| Crystal | Symmetry | Functional | Result |
|---|---|---|---|
| KMgSb | P4/nmm | r²SCAN+D4 | volume of the conventional unit cell 189.3 Å³; number of atoms in the cell 6 |
| rutile hafnium oxide | P42/mnm | DFT-PBE | volume of the conventional unit cell (6 atoms) 77.36 Å³ |
| monoclinic Be2CaF6 | P2 | DFT-r2SCAN | volume of the conventional unit cell (9 atoms) 100.6 Å³ |
| TaNb8Mo7O32 | Fmmm | r²SCAN+U | volume of the conventional unit cell (Z = 4) 2294 Å³ |
| monoclinic LuLi3As2 | C2/m | Hartree-Fock | volume of the conventional unit cell 222.5 Å³; number of formula units Z 2; volume per atom 18.54 Å³ |
| WReSe4 | P-6m2 | rev-vdW-DF2 | volume of the conventional unit cell 122.4 Å³; number of formula units Z 1 |
| tetragonal Sn3GaPd4Sr2 | P-4m2 | DFT-r2SCAN | volume of the conventional unit cell 225.2 Å³; number of atoms in the cell 10 |
| rhombohedral Cu2Pt3 | R-3m | DFT-r2SCAN | volume of the conventional unit cell (hexagonal axes) 209.6 Å³; number of atoms in the cell 15 |
| trigonal VTi2CN2 | P3m1 | DFT-PBEsol | volume of the conventional unit cell 54.88 Å³; number of formula units Z 1 |
| cubic HfRbCsCl6 | F-43m | SG4 | volume of the conventional unit cell (36 atoms) 1117 Å³; volume per atom 31.02 Å³ |
| tetragonal In6NiCuPd4 | I4/mmm | DFT-r2SCAN | volume of the conventional unit cell 405.8 Å³; number of formula units Z 2; volume per atom 16.91 Å³ |
| trigonal ZrSeS | P3m1 | r²SCAN-L | volume of the conventional unit cell 75.60 Å³; number of atoms in the cell 3 |